## Pb2In8Tl [C2/m, monoclinic]
r²SCAN results
magnetic moment: 0.00 μB per formula unit

## Sr2CuGaO3S [P4/nmm]
r2SCAN+rVV10 results
magnetic moment: 0.00 μB per formula unit

## IrInO [P-4m2, tetragonal]
r²SCAN results
magnetic moment per formula unit: 0.00 μB

## NaTlBaO3 [C2/c]
r²SCAN results
net moment: 0.00 μB/formula unit

## Cu4SO4Te [P1, triclinic]
r2SCAN+rVV10 results
remark: the magnetic order is undecided
total spin moment: 0.00 μB per formula unit

## TaTlS3 [Pnma, orthorhombic]
vdW-DF3-opt2 results
total magnetic moment: 0.00 μB/formula unit

## HfNi4Cu [P63mc]
r²SCAN results
remark: the magnetic order is undecided
net moment per formula unit: 0.92 μB

## Co3Ta4 [P6/mmm, hexagonal]
r²SCAN results
total spin moment: 0.00 μB/formula unit

## AcIr2B2 [I4/mmm]
GGA-PBE results
total magnetic moment: 0.00 μB per formula unit

## ErMg2 [I4_1/amd, tetragonal]
MS-PBEl results
remark: another spin order may be lower
net moment per formula unit: 2.70 μB

## MnNi2F6 [P4_2/mnm, tetragonal]
r2SCAN+U results
magnetic moment: 0.00 μB per formula unit

## Co2ZrBa [P4/mmm, tetragonal]
HSE results
remark: another spin order may be lower
total magnetic moment: 2.12 μB/formula unit

## Ba2P2S6 [P21/c]
HSE results
net magnetic moment: 0.00 μB per formula unit

## TiZrNb2O8 [Pmm2, orthorhombic]
GGA-PBEsol results
net magnetic moment: 0.44 μB/formula unit

## Cd2Nb3Li9 [P4/mmm, tetragonal]
GGA-PBEsol results
magnetic moment: 0.00 μB per formula unit

## Sr6N2Te3 [I4/mmm]
r²SCAN results
total magnetic moment per formula unit: 0.00 Bohr magnetons

## Al3Ga5Sr4O16 [P1, triclinic]
r²SCAN results
magnetic moment: 0.00 μB/formula unit

## Cu3BaS3 [Pm-3n, cubic]
r²SCAN results
magnetic moment: 0.00 μB per formula unit

## Sc5CS4 [I4/m, tetragonal]
r²SCAN results
total moment μ_tot: 0.00 μB per formula unit

## W4TaSb [I4/mmm, tetragonal]
r²SCAN results
total magnetic moment: 0.00 μB per formula unit

## NiRb2Ge2O6 [C222_1, orthorhombic]
PBE+U results
remark: another spin order may be lower
total spin moment: 2.00 μB per formula unit

## VGa2LiN4 [I-42m, tetragonal]
GGA-PBEsol results
net magnetic moment: 0.00 μB per formula unit

## BaPt4In4 [P42/nmc]
r²SCAN results
magnetic moment: 0.00 μB/formula unit

## RbCuIrBr6 [C2]
r2SCAN+rVV10 results
total magnetic moment per formula unit: 1.00 μB

## Mn2GeAl [P4/mmm, tetragonal]
HSE results
remark: other calculations of this phase find no net moment
total spin moment: 6.14 μB/formula unit

## LaPb4NaSe6 [I4_1/amd, tetragonal]
r²SCAN results
total magnetic moment per formula unit: 0.00 Bohr magnetons

## Mn2CrSrF8 [Cmmm, orthorhombic]
HSEsol results
remark: not the ground state
total spin moment: 14.00 μB/formula unit

## ZrGeTe3Se [Pnma]
r2SCAN+rVV10 results
net magnetic moment: 0.00 μB per formula unit

## Ni2PdCoN [P4/mmm, tetragonal]
r²SCAN results
magnetic moment: 3.34 μB/formula unit

## Fe6SiB2 [Immm, orthorhombic]
r²SCAN results
magnetic moment per formula unit: 13.57 μB

## VO2 [Pca21]
HSE results
magnetic moment per formula unit: 1.00 μB

## BaMnF4 [Cmc21]
vdW-DF-cx results
remark: in its own antiferromagnetic order
total magnetic moment: 0.00 μB per formula unit